Computed values

Calculations on Rh4PtAl5 intermetallic [P4/mmm] with GGA-PBEsol yield a cell volume V of 133.9 Å³ and a number of atoms in the cell of 10.
With HSE03, we obtain for InAu2ZnGa intermetallic [P3m1] (remark: doubtful: it relaxed to a cell whose proportions differ from the given one's by over 8%) a cell volume of 99.27 Å³, a number of atoms in the cell of 5 and a volume per atom of 19.85 Å³.
Calculations on ScTaO4 [P-4m2] with SevenNet-l3i5 (machine-learned potential) yield a volume of the unit cell of 64.62 Å³, a number of atoms in the cell of 6 and a volume per atom of 10.77 Å³.
Calculations on CaThI4Br2 [C2] with PET-MAD-S 1.6+D3(BJ) (machine-learned potential) yield a unit-cell volume (16 atoms) of 670.8 Å³ and a volume per atom of 41.93 Å³.
With GGA-PBEsol, we obtain for KGaSnS4 [I-4] a volume of the unit cell (14 atoms) of 389.9 Å³.
With optB86b-vdW, we obtain for 2H-tungsten diselenide a unit cell volume (Z = 2) of 123.7 Å³ and a volume per atom of 20.62 Å³.
Calculations on RuZn16Sn15As24N8 [P1] with r²SCAN yield a volume of the conventional unit cell (Z = 1) of 1373 Å³.
With r²SCAN, we obtain for C15 CaAl2 [Fd-3m] a cell volume (24 atoms) of 508.6 Å³.
Calculations on La2NiZrS5 [Cmc21] with r²SCAN yield a cell volume V of 749.5 Å³, a number of atoms in the cell of 36 and a volume per atom of 20.82 Å³.
With r2SCAN+rVV10, we obtain for Ba4GaBi8 intermetallic [Pmm2] a unit cell volume (13 atoms) of 462.9 Å³.
Calculations on BiCuF6 [R-3] with r²SCAN yield a cell volume V (hexagonal axes) of 344.2 Å³, a number of formula units Z of 3 and a volume per atom of 14.34 Å³.
With r²SCAN, we obtain for molybdenum mononitride (MoN) [Pnma] a cell volume V (Z = 4) of 80.76 Å³ and a volume per atom of 10.10 Å³.
Calculations on potassium iron phosphide (KFe2P2) [I4/mmm] with r2SCAN+rVV10 yield a cell volume V (10 atoms) of 190.9 Å³.
With GGA-PBE, we obtain for TaRuNiAl intermetallic [P4mm] a volume of the conventional unit cell of 56.96 Å³ and a number of formula units Z of 1.
With r²SCAN, we obtain for Ni2RhAu [P4/mmm] a unit cell volume of 53.00 Å³ and a number of formula units Z of 1.
With B3LYP, we obtain for BaZnOS [Cmcm] a unit cell volume (16 atoms) of 328.3 Å³ and a volume per atom of 20.52 Å³.